First-principles data

Formula & Functional & Remark & Result \\
\hline
R-3m GeSb2Te4(0001) on I-42d CuBSe2(110) & r2SCAN+rVV10 with HSE06 band edges & - & valence offset (film less substrate) 0.914 eV; conduction offset (film less substrate) -1.20 eV \\
cubic SrZrO₃(100) deposited on cubic RbMnF₃(100) & r2SCAN+rVV10 with HSE06 band edges & - & valence offset (film less substrate) 0.158 eV; conduction offset (film less substrate) -0.479 eV \\
R-3c GaBO3(10-14) on Fm-3m CaO(100) & r2SCAN+rVV10 with HSE06 band edges & - & valence offset (film less substrate) -3.32 eV; conduction offset (film less substrate) -2.32 eV \\
rhombohedral CrCl₃(0001) deposited on trigonal BaZnO₂(0001) & r2SCAN+rVV10 with HSE06 band edges & - & valence offset (film less substrate) -2.15 eV; conduction offset (film less substrate) -2.21 eV \\
orthorhombic BaPdS₂(110) deposited on cubic CdS(110) & r2SCAN+rVV10 with HSE06 band edges & - & valence offset (film less substrate) 0.80 eV; conduction offset (film less substrate) -0.10 eV \\
hexagonal MoS₂(0001) deposited on perovskite YScO₃(110) & r2SCAN+rVV10 with HSE06 band edges & - & valence offset (film less substrate) 0.48 eV; conduction offset (film less substrate) -4.38 eV \\
tetragonal MgSiAs₂(101) deposited on tetragonal AgAlS₂(101), fit 3 & r2SCAN+rVV10 & this method missed its lab check & valence offset (film less substrate) 0.30 eV; conduction offset (film less substrate) -0.78 eV \\
trigonal Pr₂O₃(0001) deposited on tetragonal TeO₂(110) & r2SCAN+rVV10 with HSE06 band edges & 4f levels left out & valence offset (film less substrate) -0.466 eV; conduction offset (film less substrate) 0.604 eV \\
cubic SrS(100) deposited on hexagonal CdS(101̄0) & r2SCAN+rVV10 with HSE06 band edges & - & valence offset (film less substrate) 0.167 eV; conduction offset (film less substrate) 1.39 eV \\
F-43m AlAs(110) on I-42d CuAlSe2(110) & r2SCAN+rVV10 with HSE06 band edges & - & valence offset (film less substrate) 0.26 eV \\
zircon-type ZrSiO₄(110) deposited on monoclinic In₂Ge₂O₇(110) & r2SCAN+rVV10 with HSE06 band edges & - & valence offset (film less substrate) 0.274 eV; conduction offset (film less substrate) 2.89 eV \\
R-3m CaCN2(01-12) on P63/mmc InSe(0001) & r2SCAN+rVV10 with HSE06 band edges & - & valence offset (film less substrate) 0.01 eV; conduction offset (film less substrate) 3.74 eV \\
rock-salt NdN(100) deposited on cubic KCl(100) & r2SCAN+rVV10 with HSE06 band edges & 4f levels left out & valence offset (film less substrate) 4.80 eV; conduction offset (film less substrate) -1.30 eV \\
cubic SrSe(100) deposited on cubic YNiBi(100), fit 2 & r2SCAN+rVV10 with HSE06 band edges & - & valence offset (film less substrate) -2.88 eV; conduction offset (film less substrate) -0.156 eV \\
rhombohedral Bi₂GeTe₄(0001) deposited on zircon-type GdVO₄(100) & r2SCAN+rVV10 with HSE06 band edges & 4f levels left out & valence offset (film less substrate) 3.51 eV; conduction offset (film less substrate) -0.605 eV \\
tetragonal CuInSe₂(110) deposited on tetragonal CdSnP₂(110) & r2SCAN+rVV10 with dielectric-dependent hybrid r2SCAN band edges & not checked against measurements & valence offset (film less substrate) 0.13 eV; conduction offset (film less substrate) -0.38 eV \\
tetragonal AlGaAs₂(112) [zincblende (110)] deposited on cubic Ge(110), fit 2 & r2SCAN+rVV10 with dielectric-dependent hybrid r2SCAN band edges & not checked against measurements & valence offset (film less substrate) -0.97 eV; conduction offset (film less substrate) 0.27 eV \\
cubic Ge(110) deposited on cubic SiGe(110) & r2SCAN+rVV10 with dielectric-dependent hybrid r2SCAN band edges & not checked against measurements & valence offset (film less substrate) 0.42 eV; conduction offset (film less substrate) 0.02 eV \\
cubic PbTe(100) deposited on cubic AlP(110) & r2SCAN+rVV10 with HSE06 band edges & - & valence offset (film less substrate) 0.702 eV; conduction offset (film less substrate) -1.18 eV \\
rhombohedral NaTlO₂(101̄4) deposited on tetragonal BaTiO₃(110) & r2SCAN+rVV10 with HSE06 band edges & - & valence offset (film less substrate) -0.160 eV; conduction offset (film less substrate) -1.62 eV \\
α-AlAsO₄(011̄2) deposited on SiO₂(100) [I4̄2d], fit 2 & r2SCAN+rVV10 with HSE06 band edges & - & valence offset (film less substrate) -0.0958 eV; conduction offset (film less substrate) -1.69 eV \\
tetragonal Sr₂TiO₄(001) deposited on TiO₂(112) [I4₁/amd] & r2SCAN+rVV10 with HSE06 band edges & - & valence offset (film less substrate) 2.64 eV; conduction offset (film less substrate) 2.58 eV \\
I4/mmm K2MgH4(001) on I41/a SrZnF4(001) & r2SCAN+rVV10 with HSE06 band edges & - & valence offset (film less substrate) 4.73 eV; conduction offset (film less substrate) 1.67 eV \\
cubic NaBr(100) deposited on anti-Ruddlesden–Popper Ca₄Bi₂O(001) & r2SCAN+rVV10 with HSE06 band edges & - & valence offset (film less substrate) -4.04 eV; conduction offset (film less substrate) 0.370 eV \\
hexagonal MoSe₂(0001) deposited on trigonal HfS₂(0001) & r2SCAN+rVV10 with HSE06 band edges & - & valence offset (film less substrate) 1.48 eV; conduction offset (film less substrate) 1.04 eV \\
rhombohedral AgInO₂(011̄2) deposited on hexagonal ScAl₃C₃(101̄4) & r2SCAN+rVV10 with HSE06 band edges & - & valence offset (film less substrate) -1.41 eV; conduction offset (film less substrate) -0.522 eV \\
cubic KZnF₃(100) deposited on orthorhombic BaTiO₃(100) & r2SCAN+rVV10 with HSE06 band edges & - & valence offset (film less substrate) -1.95 eV; conduction offset (film less substrate) 0.912 eV \\
F-43m InSb(110) on P-4m2 CdZnTe2(112) [zincblende (110)], fit 2 & r2SCAN+rVV10 with HSE06 band edges & not checked against measurements & valence offset (film less substrate) 0.70 eV; conduction offset (film less substrate) -0.74 eV \\
orthorhombic Sb₂Se₃(100) deposited on cubic K₂PdCl₆(110) & r2SCAN+rVV10 with HSE06 band edges & - & valence offset (film less substrate) 1.46 eV; conduction offset (film less substrate) 0.66 eV \\
P21/c As2Se3(010) on F-43m GaSb(110) & r2SCAN+rVV10 with HSE06 band edges & - & valence offset (film less substrate) -1.12 eV; conduction offset (film less substrate) 0.23 eV \\
cubic AlP(110) deposited on rhombohedral NaBiO₃(0001) & r2SCAN+rVV10 with HSE06 band edges & - & valence offset (film less substrate) 1.03 eV; conduction offset (film less substrate) 0.67 eV \\
R-3 ZnTiO3(10-14) on Cc Cu2GeS3(010) & r2SCAN+rVV10 with HSE06 band edges & - & valence offset (film less substrate) -3.26 eV; conduction offset (film less substrate) 0.27 eV \\